crystal  space group  theory  remark  result
nickel titanium vanadium nitride (NiTi2V2N3)  P2_1/m  r²SCAN  -  unit cell volume (Z = 4) 320.3 Å³; volume per atom 10.01 Å³
ordered Mg0.75Zn0.25Cl2  C2  r²SCAN  doubtful: it relaxed to a cell whose proportions differ from the given one's by over 8%  unit cell volume (24 atoms) 674.8 Å³
MoRe4B3  Cmcm  r²SCAN  -  unit cell volume 361.0 Å³; number of formula units Z 4
potassium lanthanum titanium oxide (KLaTi2O6)  P4/mmm  SevenNet-0 (machine-learned potential)  -  unit cell volume (10 atoms) 122.3 Å³
cobalt telluride (CoTe3)  R-3  r²SCAN  -  unit cell volume (hexagonal axes) 901.8 Å³; number of formula units Z 9; volume per atom 25.05 Å³
NiCuAl  P3m1  PET-OMat-S (machine-learned potential)  -  unit cell volume 37.33 Å³; number of formula units Z 1
NbCo4Ga3  I4/mmm  PET-OMat-S (machine-learned potential)  -  unit cell volume (Z = 2) 203.2 Å³; volume per atom 12.70 Å³
intermetallic Sr4Sn3  I-43d  PET-OMat-S (machine-learned potential)  -  unit cell volume 1034 Å³; number of atoms in the cell 28
Nb3As2Te2  R3m  optB86b-vdW  -  unit cell volume (hexagonal axes, Z = 3) 445.8 Å³; volume per atom 21.23 Å³
cobalt boride (CoB)  Pnma  GGA-PBEsol  -  unit cell volume (8 atoms) 60.14 Å³
ZrGa6Al  Cmmm  r²SCAN  -  unit cell volume 281.4 Å³; number of formula units Z 2; volume per atom 17.59 Å³
Ba4YSbO8  Cmmm  r²SCAN  -  unit cell volume 478.0 Å³; number of atoms in the cell 28